{"formula": "I-AuBr", "sg": "I41/amd", "xc": "r²SCAN+D3(BJ)", "cell volume (Z = 8) [Å³]": 447.1, "volume per atom [Å³]": 27.94}
{"formula": "rhombohedral LuScO3", "sg": "R-3", "xc": "HSE06+D3", "unit-cell volume (hexagonal axes, 30 atoms) [Å³]": 370.2}
{"formula": "monoclinic NaY2S3", "sg": "C2/m", "xc": "DFT (r2SCAN)", "cell volume [Å³]": 518.6, "number of formula units Z": 4}
{"formula": "cubic Pt2BeGa", "sg": "Fm-3m", "xc": "optB88-vdW", "unit cell volume (Z = 4) [Å³]": 222.5, "volume per atom [Å³]": 13.90}
{"formula": "trigonal Ti3Hf3C4Si2", "sg": "P3m1", "xc": "DFT-PBEsol", "volume of the unit cell [Å³]": 156.3, "number of formula units Z": 1, "volume per atom [Å³]": 13.03}
{"formula": "trigonal TaWMo3As5", "sg": "P3m1", "xc": "DFT-PBEsol", "volume of the unit cell [Å³]": 161.1, "number of formula units Z": 1}
{"formula": "trigonal Sr2Zn6In", "sg": "P-3m1", "xc": "DFT (r2SCAN)", "unit cell volume (Z = 1) [Å³]": 189.8}
{"formula": "hexagonal HfSSe", "sg": "P6_3mc", "xc": "rev-vdW-DF2", "unit-cell volume [Å³]": 142.3, "number of formula units Z": 2}
{"formula": "orthorhombic Mg9Ag11In4", "sg": "Cmmm", "xc": "DFT (r2SCAN)", "unit cell volume [Å³]": 914.9, "number of formula units Z": 2}
{"formula": "tetragonal Ta3WO8", "sg": "I4/mmm", "xc": "DFT (r2SCAN)", "volume of the unit cell [Å³]": 243.3, "number of atoms in the cell": 24}
{"formula": "tetragonal BeLi2Br4", "sg": "I-42m", "xc": "DFT (r2SCAN)", "cell volume V [Å³]": 368.3, "number of atoms in the cell": 14}
{"formula": "YbNbO4", "sg": "Cmmm", "xc": "MACE-MPA-0 (machine-learned potential)", "unit cell volume (Z = 2) [Å³]": 167.7}
{"formula": "orthorhombic Mn3Al4", "sg": "Immm", "xc": "MACE-MPA-0 (machine-learned potential)", "unit cell volume [Å³]": 193.7, "number of atoms in the cell": 14}
{"formula": "trigonal Hf2Ta3NbC6", "sg": "P-3m1", "xc": "SevenNet-l3i5 (machine-learned potential)", "volume of the unit cell [Å³]": 140.2, "number of formula units Z": 1}
{"formula": "monoclinic RaThTe4", "sg": "P2_1", "xc": "r²SCAN+rVV10", "unit cell volume (12 atoms) [Å³]": 417.8}
{"formula": "monoclinic Li2Ni3O6", "sg": "C2/m", "xc": "DFT (r2SCAN)", "cell volume V [Å³]": 197.6, "number of formula units Z": 2, "volume per atom [Å³]": 8.980}
{"formula": "monoclinic Zr4SeS", "sg": "C2/m", "xc": "GFN1-xTB (tight binding)", "unit cell volume [Å³]": 617.9, "number of formula units Z": 4}
{"formula": "Hf2AuNi", "sg": "Amm2", "xc": "SevenNet-0 (machine-learned potential)", "unit cell volume (8 atoms) [Å³]": 145.7}
{"formula": "tetragonal FeNi3Al4", "sg": "P4/mmm", "xc": "SCAN+rVV10", "unit-cell volume (Z = 1) [Å³]": 91.71}
{"formula": "tetragonal LiSrAs", "sg": "P4/nmm", "xc": "DFT (r2SCAN)", "unit cell volume (6 atoms) [Å³]": 140.1}
{"formula": "rhombohedral Cs4AsF", "sg": "R-3m", "xc": "DFT-PBEsol", "unit cell volume (hexagonal axes, Z = 3) [Å³]": 702.0}
{"formula": "Sn(SO4)2", "sg": "P-3", "xc": "r²SCAN+rVV10", "conventional cell volume [Å³]": 138.5, "number of formula units Z": 1}
{"formula": "rock-salt SrSe", "xc": "DFT-PBEsol", "unit cell volume [Å³]": 238.9, "number of formula units Z": 4}
{"formula": "CsMnBr3", "sg": "P63/mmc", "xc": "r²SCAN0", "cell volume (Z = 2) [Å³]": 333.7, "volume per atom [Å³]": 33.37}